We ran r2SCAN+rVV10 on rhombohedral ZnBN (No. 166) and found that its transparency bandwidth above the lowest plasmon energy is 0.11 eV, its width of the photon-energy range with indefinite permittivity is 1.53 eV, its C* is 18, its L* is 62, its a* is -6 and its b* value is -17.

We ran DFT (PBEsol) on β-NaN₃ (remark: doubtful) and found that its softest optical mode frequency at q = 0 (negative if unstable) is 124.0 cm-1.

We ran HSE06@PBE on cristobalite-type BAsO4 (I-4) and found that its theoretical minimum direct band gap is 6.815 eV.

When tetragonal LuTaO₄ (No. 88) is calculated with r2SCAN+rVV10, the theoretical density is 9.92 g/cm^3, the energy above the convex hull of competing phases is 13 meV atom⁻¹ and the cohesive energy (E_coh) is 7.62 eV/atom. As measured, LuTaO4 (phase not stated) has a density of 9.75 g/cm³.

When tetragonal Mn₃Ni₄Al (No. 123) is calculated with r2SCAN meta-GGA, the theoretical density is 7.23 g/cm^3, the energy above the convex hull of competing phases is 20 meV atom⁻¹, the cohesive energy (E_coh) is 4.36 eV/atom and the density of states at the Fermi level is 0.41 per eV per atom.

When rhombohedral Sn₃(BO₃)₂ (No. 167) is calculated with r2SCAN+rVV10, the theoretical Eg^dir is 2.75 eV.

We ran DFT (PBEsol) on Al (Fm-3m) (at 9 GPa) and found that its room-temperature resistivity is 2 micro-ohm cm. Measurements on Al (Fm-3m) at ambient pressure find a resistivity of 2.8 μΩ cm (bulk).

We ran r2SCAN+U on monoclinic NiFeO(PO₄) (No. 15) and found that its maximum atomic magnetic moment μ_max is 3.98 Bohr magnetons, its net magnetization is 0.00 T and its ferromagnetic stabilization energy relative to the lowest competing magnetic order is -64 meV per magnetic atom.

When hexagonal Ca₂YAg₃Pb₃ (No. 187) is calculated with DFT (PBEsol), the smallest unscreened plasma frequency for any polarisation direction is 3.17 eV, the maximum directional plasma frequency ωp,max is 4.06 eV, the root-mean-square Fermi speed ⟨v_F²⟩^(1/2) is 5.60 10⁵ m/s, the ρλ figure of merit is 24.8 10⁻¹⁶ Ω m², the minimum ρλ over the transport axes is 18.2 10⁻¹⁶ Ω m² and the resistivity–mean free path product along the least favorable axis is 30.4 10⁻¹⁶ Ω m².

When SbBrF2 (C2) is calculated with r2SCAN+D4, the formation energy from the elements is -1.9 eV/atom.

When a neutral Cd monovacancy (next to 1 S and 3 Se) in trigonal Cd₂Zn₂S₃Se (No. 156) (32-atom cell, chemical potentials of the pure elements) is calculated with SCAN (remark: doubtful: it includes the strain energy of another functional's geometry), the formation energy is 2.9 eV.

When tetragonal YOs₄B₄ (No. 86) is calculated with r2SCAN meta-GGA, the formation energy from the elements is -0.4 eV/atom.

When TaRu2Al (P4/mmm) is calculated with r2SCAN meta-GGA (remark: without LO-TO splitting), the top zone-centre optical mode is 368 cm-1.

When tetragonal KTa₂Nb₂O₆ (No. 123) is calculated with r2SCAN, from the optical spectrum, the intraband plasma energy ħω_p is 3.42 eV.

When rhombohedral NbW₈Cr (No. 160) is calculated with r2SCAN meta-GGA, the theoretical electronic band gap is 0.0 eV.

We ran PBEsol+DMFT at 600 K, paramagnetic on trigonal CrSeCl (No. 156) (double counting: following, kelvin: 600) and found that its PM-phase electronic gap within DMFT is 1.4 eV, its largest long-lived local moment along one axis in paramagnetic DMFT is 3.2 Bohr magnetons and its maximum instantaneous local moment along a single axis (DMFT) is 3.44 Bohr magnetons.

We ran HSE06 hybrid DFT on RbNaGe2I6 (R3) and found that its theoretical electronic band gap is 2.5 eV.

We ran r2SCAN+U on tetragonal NaMnO₂ (No. 123) and found that its theoretical density is 4.02 g/cm^3 and its energy above the convex hull of competing phases is 251 meV atom⁻¹. In the lab, NaMnO2 (β, Pmmn) shows a density of 4.2 g/cm³.

We ran DFT (PBEsol) on trigonal Cd₂HgS₃ (No. 156) (-1% isotropic strain within the (0001) plane) and found that its hole conductivity effective mass (directional harmonic mean) is 0.149 m_e, its E_strain is 1.697 meV atom⁻¹ and its average in-plane stress (tensile positive) is -0.992 GPa.

We ran DFT (PBEsol) on cubic SrCl₂ and found that its unit-cell edge length a is 6.914 Å, its theoretical density is 3.185 g/cm^3 and its mean nearest-neighbour (NN) spacing is 2.994 Å. Measurements on it find a = 6.98 Å (C1 (fluorite or antifluorite type)) and a density of 3.052 g/cm³ (fluorite, 300 K, X-ray).

When InN (+3.6% uniaxial deformation along [11-20]) is calculated with r2SCAN meta-GGA (remark: doubtful: so small a gap may close between the k-points), the theoretical electronic band gap is 0.0 eV. Experimentally, unstrained InN (P63mc) has a band gap of 0.67 eV (direct).

When tetragonal MgSnS₂ (No. 141) is calculated with r2SCAN+rVV10, the formation energy from the elements is -1.0 eV/atom.

We ran r2SCAN+rVV10 on rhombohedral Al₂S₃ (No. 167) and found that its total magnetic moment per atom is 0.0 Bohr magnetons per atom.

We ran r2SCAN meta-GGA on orthorhombic KTaSiO₅ (No. 33) and found that its theoretical density is 4.64 g/cm^3, its energy above the convex hull of competing phases is 5 meV atom⁻¹ and its cohesive energy (E_coh) is 6.45 eV/atom.